{"compound": "Mn5FeC2", "space_group": "Pmn21", "method": "PBEsol", "cell volume V [Å³]": 140.7, "number of atoms in the cell": 16, "volume per atom [Å³]": 8.794}
{"compound": "Cu2MgSiS4", "space_group": "Pc", "method": "PET-OMat-S (machine-learned potential)", "cell volume V [Å³]": 304.0, "number of formula units Z": 2, "volume per atom [Å³]": 19.00}
{"compound": "Cs2KLa3TeSe5", "space_group": "Cm", "method": "PET-MAD-S 1.6 (machine-learned potential)", "cell volume V [Å³]": 867.4, "number of atoms in the cell": 24}
{"compound": "Ta3Ir15B2", "space_group": "Cm", "method": "PBE", "cell volume V (40 atoms) [Å³]": 566.0}
{"compound": "ordered CuGa0.5Al0.5", "space_group": "C2/m", "method": "PBEsol", "cell volume V (8 atoms) [Å³]": 106.4}
{"compound": "NaH", "space_group": "Fm-3m", "method": "PET-OMAD-S (machine-learned potential)", "cell volume V [Å³]": 110.3, "number of atoms in the cell": 8}
{"compound": "Al2(CO3)2(O2)", "space_group": "Pbam", "method": "r²SCAN+rVV10", "cell volume V [Å³]": 295.9, "number of atoms in the cell": 24, "volume per atom [Å³]": 12.33}
{"compound": "LaTiNbO6", "space_group": "P-31c", "method": "TM", "cell volume V (18 atoms) [Å³]": 243.1, "volume per atom [Å³]": 13.50}
{"compound": "Ag2VI3O11", "space_group": "Pbca", "method": "r²SCAN+rVV10", "cell volume V (Z = 8) [Å³]": 1884}
{"compound": "orthorhombic I", "method": "LDA", "cell volume V [Å³]": 289.3, "number of atoms in the cell": 8}
{"compound": "GeNb2MoO10", "space_group": "P-4", "method": "r²SCAN+rVV10", "cell volume V [Å³]": 181.9, "number of formula units Z": 1}
{"compound": "Tl6SnCl8", "space_group": "R-3", "method": "r²SCAN+rVV10", "cell volume V (hexagonal axes) [Å³]": 1394, "number of atoms in the cell": 45}
{"compound": "ZrSnS2Te2", "space_group": "Cm", "method": "r²SCAN+D3(BJ)", "cell volume V (12 atoms) [Å³]": 334.7, "volume per atom [Å³]": 27.89}
{"compound": "ZnMn2S4", "space_group": "Fd-3m", "method": "PBEsol", "cell volume V (Z = 8) [Å³]": 894.1}
{"compound": "ordered Ba0.5Sr0.5GaF5", "space_group": "C2", "method": "r2SCAN", "cell volume V (28 atoms) [Å³]": 461.8}
{"compound": "InGaPAs", "space_group": "Pm", "method": "LDA", "cell volume V [Å³]": 187.9, "number of formula units Z": 2}
{"compound": "YAuZnAl2", "space_group": "I4mm", "method": "HSE06", "cell volume V [Å³]": 191.3, "number of formula units Z": 2}
{"compound": "Tl2C2O4", "space_group": "P21/c", "method": "r²SCAN+rVV10", "cell volume V [Å³]": 244.0, "number of formula units Z": 2}
{"compound": "behierite (TaBO4)", "method": "r2SCAN", "cell volume V (Z = 4) [Å³]": 212.4}
{"compound": "RuO2", "space_group": "P42/mnm", "method": "PBE", "cell volume V [Å³]": 63.84, "number of formula units Z": 2}
{"compound": "SrCu4In", "space_group": "F-43m", "method": "WC", "cell volume V [Å³]": 387.6, "number of atoms in the cell": 24}
{"compound": "NaBaTeF", "space_group": "P4/nmm", "method": "r²SCAN+rVV10", "cell volume V [Å³]": 216.6, "number of formula units Z": 2}
{"compound": "Co2B", "space_group": "C2/m", "method": "HSE06", "remark": "doubtful", "cell volume V (Z = 4) [Å³]": 112.7}
{"compound": "type-II clathrate Na3Si17", "method": "r²SCANh", "cell volume V [Å³]": 3166, "number of formula units Z": 8}
{"compound": "Er4Mn7Si6", "space_group": "Im-3m", "method": "PBE", "cell volume V (Z = 2) [Å³]": 552.2}
{"compound": "ScZrSiGeAs2", "space_group": "Pmm2", "method": "HSE12s", "cell volume V (6 atoms) [Å³]": 110.8}
{"compound": "KSb5S8", "space_group": "Pc", "method": "PBEsol", "cell volume V (56 atoms) [Å³]": 1399}
{"compound": "Zr4AuC2Sb", "space_group": "P-6m2", "method": "r2SCAN", "cell volume V [Å³]": 139.9, "number of formula units Z": 1}
{"compound": "Ti4ReCo", "space_group": "Cmmm", "method": "MACE-MPA-0 (machine-learned potential)", "cell volume V (12 atoms) [Å³]": 181.1, "volume per atom [Å³]": 15.09}
{"compound": "Ta2MoCo", "space_group": "P4/mmm", "method": "r2SCAN", "cell volume V (Z = 1) [Å³]": 62.48}
{"compound": "Sc2RuIr", "space_group": "P4/mmm", "method": "HSE06", "cell volume V [Å³]": 65.15, "number of formula units Z": 1}
{"compound": "CdMg2Se3", "space_group": "Immm", "method": "SG4", "cell volume V (12 atoms) [Å³]": 250.7}